DFT results

formula, space group, system, functional, remark, result
Ca2Au7Al12 intermetallic, P-3, -, DFT-r2SCAN, -, resistivity times mean free path along worst axis 19.9 ×10⁻¹⁶ Ω m²
niobium molybdenum ruthenium boride (Nb2MoRu5B2), P4/mbm, -, DFT-r2SCAN, -, plasma frequency 3.51 eV; rms Fermi velocity 4.68 ×10⁵ m/s; resistivity times mean free path 19.3 ×10⁻¹⁶ Ω m²; lowest plasma frequency 1.28 eV; highest plasma frequency 5.80 eV; resistivity times mean free path along best axis 7.16 ×10⁻¹⁶ Ω m²
Zn2Sn2As3P, C2, at 600 K, r2SCAN+rVV10, -, lattice thermal conductivity (a) 8.4 W/(m K); lattice thermal conductivity (b) 8.5 W/(m K); lattice thermal conductivity (c) 7.9 W/(m K)
interface of Ba0.5Pb0.5Hf0.5Ti0.5O3 with strontium stannate on a (001) K0.5Na0.5NbO3 substrate, -, -, a dielectric-dependent hybrid + spin-orbit coupling, this method failed a lab check: barrier for electrons, electron barrier from the first layer into the second -0.409 eV
lanthanum osmium germanide (LaOsGe3), I4mm, -, DFT-r2SCAN, -, plasma energy (a) 3.2 eV; plasma energy (c) 4.6 eV
Cu3Sn2Sb, P63/mmc, -, DFT-r2SCAN, -, volume 19 Å³ per atom
CaB4O7, Pmn21, "H interstitial defect, defect formation energy minimized over growth conditions", r2SCAN with HSE06 band edges, -, formation energy with Fermi level at valence band top (charge +1) -2.21 eV; formation energy with Fermi level at valence band top (charge -1) 7.53 eV
Rb3Ba2NpSe6, C2/m, -, r2SCAN+rVV10 shifted to the HSE06 gap, -, refractive index at long wavelengths 2.33; electronic permittivity 5.44; refractive index at 589 nm 2.23; birefringence at long wavelengths 0.123; birefringence at 589 nm 0.211; onset of direct absorption at 1 per μm 1.33 eV
V5Ru intermetallic, Cmmm, -, DFT-PBEsol, -, volume 13 Å³ per atom
MnHgSeTe, P3m1, -, PET-OMat-S (machine-learned potential), not the ground state, shear modulus (Hill average) 12.73 GPa; Young's modulus (Hill average) 34.48 GPa; elastic constant C11 57.62 GPa; elastic constant C12 33.61 GPa; elastic constant C13 27.11 GPa; elastic constant C33 63.68 GPa
Zn8TeSe7, F-43m, -, DFT-r2SCAN, -, mean Bader basin volume (Zn) 15.0 Å³; mean Bader basin volume (Te) 36.8 Å³; mean Bader basin volume (Se) 31.2 Å³
MgRu2Sn2, P4/mbm, -, DFT-r2SCAN, -, absorption of a small sphere in water (400 to 700 nm) 17 μm²/μm³; absorption of a small sphere in water (700 to 1350 nm) 5.7 μm²/μm³
AlBP2, R3m, pressure: 4 GPa, DFT-r2SCAN, -, lattice constant a 3.480 Å; lattice constant c 17.68 Å; density 2.679 g/cm³; mean distance to the nearest neighbour 2.063 Å; shortest distance from P to its first shell of neighbours 1.956 Å; longest distance from P to its first shell of neighbours 2.340 Å
magnesium silicide (MgSi), Pnma, -, DFT-r2SCAN, -, mean Bader basin volume (Mg) 6.8 Å³; mean Bader basin volume (Si) 30.9 Å³
YHfCu6 intermetallic, Pmm2, -, DFT-r2SCAN, -, states at the Fermi level 0.52 per eV per atom
Hf4NiCu intermetallic, P4/mmm, -, DFT-r2SCAN, -, electrons outside the atoms per formula unit 0.38
Ti6TaIr5 intermetallic, Cmmm, -, DFT-r2SCAN, -, interband ε2 (3 eV) 17; interband ε2 (5 eV) 14
MnCuTlTe2Se, P21/m, -, r2SCAN+rVV10, -, magnetisation 0.26 T; spin polarisation at Fermi level 49 %
Ba2SnAs2, P4/mbm, -, DFT-HSE06, -, calculated band gap with spin-orbit coupling 0.00 eV
Li2MnCO7P, P-1, -, PBEsol+DMFT at 600 K, -, share of one kind of magnetic ion in the states at the poorer edge of the gap by DMFT 56 %
hafnium copper oxide (Hf3CuO), Cmcm, (010) facet, DFT-r2SCAN, -, surface energy 1.6 J/m²
BaMnAs2O8, C2/m, -, r2SCAN+U, -, density 4.65 g/cm³; energy above competing phases 3 meV/atom
MoW2Te2Se4, P-6m2, -, DFT-HSE06, -, calculated least direct gap 1.25 eV; calculated band gap with spin-orbit coupling 1.06 eV; calculated least direct gap with spin-orbit coupling 1.06 eV
Ba2MoO4, Immm, -, r2SCAN+U, -, shear modulus 59.8 GPa; Young's modulus 154 GPa; Poisson ratio 0.29; density 6.52 g/cm³; hydrostatic bulk modulus 121 GPa; universal anisotropy index 0.43